Simulation summary

1. C1 In1 Ti2 Zr1 in P4/mmm: PBEsol lowest zone-centre optic mode frequency (negative when imaginary) 123.5 cm^-1
2. In2Te2BrI in Cm: rVV10 lowest zone-centre optic mode frequency (negative when imaginary) 22.16 cm^-1